Computed values

DFT-LDA predicts that AgMg2SrSi (I4mm) has a conventional cell volume (10 atoms) of 221.8 Å³.

r²SCAN gives Ga3Ni2Co (P4/mmm) a conventional cell volume (Z = 1) of 71.28 Å³.

SCAN predicts that Sc2SeTe (R-3m) has a cell volume V (hexagonal axes) of 274.2 Å³ and a number of formula units Z of 3.

GGA-PBE predicts that Ni3Lu2B6 (Cmmm) has a conventional cell volume of 223.5 Å³ and a number of atoms in the cell of 22.

GGA-PBEsol gives Sr2ZnNi3Si4N2 (C222) a cell volume V of 354.7 Å³ and a number of atoms in the cell of 24.

GGA-PBEsol predicts that TaZrAs2 (P-6m2) has a volume of the conventional unit cell (Z = 2) of 149.5 Å³ and a volume per atom of 18.69 Å³.

GGA-PBE gives BiMg2I (I-42d) a volume of the unit cell (Z = 4) of 619.2 Å³.

r²SCAN predicts that Cd8HgAu2La (I41/amd) has a unit cell volume of 1048 Å³ and a number of formula units Z of 4.

EAM (force field) gives PdNi3 (Imm2) a cell volume V of 97.04 Å³ and a number of formula units Z of 2.

r²SCAN predicts that Gd3YO6 (R-3) has a unit cell volume (hexagonal axes, Z = 6) of 934.2 Å³ and a volume per atom of 15.57 Å³.

PET-OMat-S (machine-learned potential) gives Cu3Al3SeS5 (P31m) a volume of the unit cell of 233.2 Å³ and a number of atoms in the cell of 12.

r²SCAN predicts that V4SnO12 (R-3) has a unit-cell volume (hexagonal axes, Z = 6) of 1611 Å³ and a volume per atom of 15.79 Å³.

r²SCAN predicts that Ti3Zn2O8 (C2/m) has a cell volume of 288.6 Å³ and a number of formula units Z of 2.

PET-OMat-S (machine-learned potential) gives AuCs4H3 (Pmm2) a cell volume V (8 atoms) of 309.5 Å³ and a volume per atom of 38.69 Å³.

r²SCAN gives In5FeHf (P4/mmm) a unit cell volume of 149.5 Å³, a number of formula units Z of 1 and a volume per atom of 21.35 Å³.

GGA-PBEsol predicts that Mg2SnSiN4 (I-4) has a unit cell volume of 195.3 Å³, a number of atoms in the cell of 16 and a volume per atom of 12.20 Å³.